According to PBEsol+DMFT, Co₃Mo₂Nb (space group P6̄m2, hexagonal) has a Sommerfeld coefficient of 32.700 mJ/(mol K²).
At the r2SCAN level, CuNiSiSr (space group P6̄m2, hexagonal) shows a formation energy relative to the convex hull of 7 meV/atom, a cohesive energy E_c of 4.16 eV/atom, a N(E_F) of 0.45 per eV per atom, a bare electronic specific heat coefficient γ of 4.28 mJ/(mol K²) and a density of 5.23 g cm⁻³.
At the r²SCAN+rVV10 level, CrCuSrTe₃ (space group Cmcm, orthorhombic) shows a formation energy relative to the convex hull of 86 meV/atom, a cohesive energy E_c of 3.71 eV/atom, a N(E_F) of 0.17 per eV per atom, a bare electronic specific heat coefficient γ of 2.40 mJ/(mol K²), a density of 6.29 g cm⁻³ and an energy of formation including the spin-orbit interaction of -0.817 eV/atom.
At the PBEsol+DMFT level, AgBr₆Cs₂Cu (space group I4/mmm, tetragonal) shows a Sommerfeld coefficient of 5.78 mJ/(mol K²).
Experiment gives O2Zr (phase not stated) a heat capacity of 56.1 J/(mol K) (300 K, tabulated as constant-volume specific heat). According to r2SCAN, ferroelectric orthorhombic O₂Zr has a molar heat capacity at constant volume at 50 K of 5.1 J/(mol K), a molar heat capacity at constant volume at 100 K of 19.5 J/(mol K), a molar heat capacity at constant volume at 200 K of 43.5 J/(mol K), a molar heat capacity at constant volume at 298 K of 56.4 J/(mol K), a molar heat capacity at constant volume at 600 K of 69.3 J/(mol K) and a molar heat capacity at constant volume at 1000 K of 72.6 J/(mol K).
According to r²SCAN+rVV10, KSn2P2 (space group R-3m) has a formation energy relative to the convex hull of 0.0 meV/atom, a cohesive energy E_c of 3.32 eV/atom, a N(E_F) of 0.29 per eV per atom, a bare electronic specific heat coefficient γ of 3.45 mJ/(mol K²), a density of 4.33 g cm⁻³ and an energy of formation including the spin-orbit interaction of -0.330 eV/atom.
At the r²SCAN+rVV10 level, La3GeS2 (space group Immm) shows a formation energy relative to the convex hull of 0.0 meV/atom, a cohesive energy E_c of 5.84 eV/atom, a N(E_F) of 0.33 per eV per atom, a bare electronic specific heat coefficient γ of 4.62 mJ/(mol K²) and a density of 5.64 g cm⁻³.
At the PBEsol+DMFT level, VRh (space group P4/mmm) shows a Sommerfeld coefficient of 7.272 mJ/(mol K²).
As measured, AuGa2 (Fm-3m) has a Sommerfeld coefficient of 2.7 mJ/(mol K²) (CaF2 type, low-temperature calorimetry). According to r2SCAN, AuGa2 (space group Fm-3m) has a formation energy relative to the convex hull of 0.0 meV/atom, a cohesive energy E_c of 3.26 eV/atom, a N(E_F) of 0.28 per eV per atom, a bare electronic specific heat coefficient γ of 1.98 mJ/(mol K²), a density of 9.85 g cm⁻³ and an energy of formation including the spin-orbit interaction of -0.253 eV/atom.
At the PBEsol+DMFT level, W2Ti2S7Se (space group P3m1) (-1.5% biaxial strain in the (0001) plane) shows a Sommerfeld coefficient of 4.70 mJ/(mol K²).
According to r2SCAN, Ir₈Mg (space group I4/mmm, tetragonal) has a formation energy relative to the convex hull of 98 meV/atom, a cohesive energy E_c of 6.56 eV/atom, a N(E_F) of 0.81 per eV per atom, a bare electronic specific heat coefficient γ of 17.10 mJ/(mol K²), a density of 20.05 g cm⁻³ and an energy of formation including the spin-orbit interaction of -0.053 eV/atom.
According to r2SCAN, MgCo2Ga2 (space group P4/mbm) has a formation energy relative to the convex hull of 97 meV/atom, a cohesive energy E_c of 3.47 eV/atom, a N(E_F) of 0.31 per eV per atom, a bare electronic specific heat coefficient γ of 3.70 mJ/(mol K²) and a density of 6.90 g cm⁻³.
At the r2SCAN level, MgRh₄Sc (space group F4̄3m, cubic) shows a formation energy relative to the convex hull of 68 meV/atom, a cohesive energy E_c of 5.11 eV/atom, a N(E_F) of 0.62 per eV per atom, a bare electronic specific heat coefficient γ of 8.70 mJ/(mol K²) and a density of 8.33 g cm⁻³.
When CaBi2O4 (C2/c) is measured, the heat capacity is 151.3 J/(mol K) (298.15 K). According to r²SCAN+rVV10, CaBi2O4 (space group C2/m) has a molar heat capacity at constant volume at 50 K of 35.7 J/(mol K), a molar heat capacity at constant volume at 100 K of 72.1 J/(mol K), a molar heat capacity at constant volume at 200 K of 123.9 J/(mol K), a molar heat capacity at constant volume at 298 K of 147.0 J/(mol K), a molar heat capacity at constant volume at 600 K of 166.6 J/(mol K) and a molar heat capacity at constant volume at 1000 K of 171.5 J/(mol K).
According to r2SCAN, As₂BaMg₂ (space group I4/mmm, tetragonal) has an entropy (298.15 K) of 177.70 J/(mol K).
At the PBEsol+DMFT level, C₂NiSc (space group P4/nmm, tetragonal) shows a Sommerfeld coefficient of 4.632 mJ/(mol K²).
At the r2SCAN level, Mg₃Pd₄Sn (space group I4/mmm, tetragonal) shows a formation energy relative to the convex hull of 5 meV/atom, a cohesive energy E_c of 3.79 eV/atom, a N(E_F) of 0.36 per eV per atom, a bare electronic specific heat coefficient γ of 6.72 mJ/(mol K²), a density of 7.88 g cm⁻³ and an energy of formation including the spin-orbit interaction of -0.690 eV/atom.
According to PBEsol+DMFT, AgAu₂Mo (space group P4/mmm, tetragonal) has a Sommerfeld coefficient of 6.528 mJ/(mol K²).
According to r2SCAN, CoCu₃Ge₄La₂ (space group P4̄m2, tetragonal) has a formation energy relative to the convex hull of 42 meV/atom, a cohesive energy E_c of 4.52 eV/atom, a N(E_F) of 0.39 per eV per atom, a bare electronic specific heat coefficient γ of 9.3 mJ/(mol K²) and a density of 7.54 g cm⁻³.
According to PBEsol+DMFT, MoP₂V (space group P3̄m1, trigonal) has a Sommerfeld coefficient of 5.740 mJ/(mol K²).
At the r2SCAN level, Ca₂Mg₃Rh₂ (space group C2/m, monoclinic) shows a formation energy relative to the convex hull of 9 meV/atom, a cohesive energy E_c of 3.27 eV/atom, a N(E_F) of 0.48 per eV per atom, a bare electronic specific heat coefficient γ of 7.91 mJ/(mol K²) and a density of 3.91 g cm⁻³.
According to r2SCAN, Ba2IrAuZn6 (space group Fm-3m) has a formation energy relative to the convex hull of 57 meV/atom, a cohesive energy E_c of 2.70 eV/atom, a N(E_F) of 0.33 per eV per atom, a bare electronic specific heat coefficient γ of 7.7 mJ/(mol K²), a density of 7.42 g cm⁻³ and an energy of formation including the spin-orbit interaction of -0.361 eV/atom.
According to r2SCAN, Y2AuSi2 (space group P4/mbm) has a formation energy relative to the convex hull of 67 meV/atom, a cohesive energy E_c of 5.04 eV/atom, a N(E_F) of 0.46 per eV per atom, a bare electronic specific heat coefficient γ of 5.40 mJ/(mol K²), a density of 7.04 g cm⁻³ and an energy of formation including the spin-orbit interaction of -0.855 eV/atom.
According to PBEsol+DMFT, HfNi₄Pt (space group F4̄3m, cubic) has a Sommerfeld coefficient of 20.820 mJ/(mol K²).